Calculated properties

r²SCAN+rVV10 gives monoclinic AsGa₃Se₃ [Cm, monoclinic] (at 300 kelvin) a phononic part of the thermal conductivity for heat flow along the crystallographic a axis of 6.5 W/m-K, a κph ∥ b of 12 W/m-K and a lattice thermal conductivity along the c axis of 6.0 W/m-K.
r²SCAN predicts that orthorhombic O₃SrZn₂ [Immm, orthorhombic] (at 300 kelvin) has a lattice contribution to the thermal conductivity of 4.6 W/m-K, a lattice thermal conductivity without isotope scattering of 4.6 W/m-K, a phonon thermal conductivity κph in grains of size 100 nm of 3.5 W/m-K, a phonon thermal diffusivity of 1.6 mm²/s, an isochoric heat capacity per unit volume of 2.87 MJ/(m³ K) and an anharmonic phonon linewidth as a percentage of phonon frequency (weighted by heat capacity) of 5.0.
r²SCAN+U gives monoclinic La₂NiO₆Sn [P2₁/c, monoclinic] (at 300 kelvin) a lattice contribution to the thermal conductivity of 4.5 W/m-K, a lattice thermal conductivity without isotope scattering of 4.5 W/m-K, a phonon thermal conductivity κph in grains of size 100 nm of 2.9 W/m-K, a phonon thermal diffusivity of 1.7 mm²/s, an isochoric heat capacity per unit volume of 2.62 MJ/(m³ K) and an anharmonic phonon linewidth as a percentage of phonon frequency (weighted by heat capacity) of 2.6.
r²SCAN+rVV10 gives rhombohedral ClOY (at 600 kelvin) a lattice contribution to the thermal conductivity of 6.3 W/m-K, a lattice thermal conductivity without isotope scattering of 6.3 W/m-K, a phonon thermal conductivity κph in grains of size 100 nm of 4.7 W/m-K, a phonon thermal diffusivity of 3.0 mm²/s, an isochoric heat capacity per unit volume of 2.07 MJ/(m³ K) and an anharmonic phonon linewidth as a percentage of phonon frequency (weighted by heat capacity) of 2.8.
r²SCAN gives hexagonal CaNb₄O₁₁ [P6₃22, hexagonal] (at 300 kelvin) a phononic part of the thermal conductivity for heat flow along the crystallographic a axis of 1.6 W/m-K, a κph ∥ b of 1.6 W/m-K and a lattice thermal conductivity along the c axis of 2.4 W/m-K.
r²SCAN gives BaZn2Si2O7 [Cmcm] (at 300 K) a lattice contribution to the thermal conductivity of 2.8 W/m-K, a lattice thermal conductivity without isotope scattering of 2.8 W/m-K, a phonon thermal conductivity κph in grains of size 100 nm of 2.0 W/m-K, a phonon thermal diffusivity of 1.3 mm²/s, an isochoric heat capacity per unit volume of 2.09 MJ/(m³ K) and an anharmonic phonon linewidth as a percentage of phonon frequency (weighted by heat capacity) of 2.3.
r²SCAN+rVV10 gives monoclinic As₃CuSn₂ [Cc, monoclinic] (at 600 kelvin) (remark: metallic, and in good metals electrons carry most of the heat; the lattice part leaves out scattering by electrons, so may be too high) a phononic part of the thermal conductivity for heat flow along the crystallographic a axis of 5.5 W/m-K, a κph ∥ b of 5.2 W/m-K and a lattice thermal conductivity along the c axis of 5.4 W/m-K.
r²SCAN gives monoclinic BaBeFO₄P [Cc, monoclinic] (at 600 kelvin) a phononic part of the thermal conductivity for heat flow along the crystallographic a axis of 1.1 W/m-K, a κph ∥ b of 1.1 W/m-K and a lattice thermal conductivity along the c axis of 1.6 W/m-K.
r²SCAN predicts that rhombohedral CaIn₂O₆Sn [R3, rhombohedral] (at 600 kelvin) has a lattice contribution to the thermal conductivity of 4.8 W/m-K, a lattice thermal conductivity without isotope scattering of 4.9 W/m-K, a phonon thermal conductivity κph in grains of size 100 nm of 3.3 W/m-K, a phonon thermal diffusivity of 1.6 mm²/s, an isochoric heat capacity per unit volume of 2.98 MJ/(m³ K) and an anharmonic phonon linewidth as a percentage of phonon frequency (weighted by heat capacity) of 3.9.
r²SCAN predicts that tetragonal Na₄S₄Sn [P4̄2₁c, tetragonal] (at 300 kelvin) has a phononic part of the thermal conductivity for heat flow along the crystallographic a axis of 1.0 W/m-K, a κph ∥ b of 1.0 W/m-K and a lattice thermal conductivity along the c axis of 1.2 W/m-K.
r²SCAN+rVV10 predicts that orthorhombic CrS₃Sb [Pnma, orthorhombic] (at 600 kelvin) has a phononic part of the thermal conductivity for heat flow along the crystallographic a axis of 1.1 W/m-K, a κph ∥ b of 4.0 W/m-K and a lattice thermal conductivity along the c axis of 0.90 W/m-K.
r²SCAN+rVV10 gives EuCl2 [Pnma] (at 300 K) a phononic part of the thermal conductivity for heat flow along the crystallographic a axis of 0.90 W/m-K, a κph ∥ b of 0.85 W/m-K and a lattice thermal conductivity along the c axis of 0.81 W/m-K.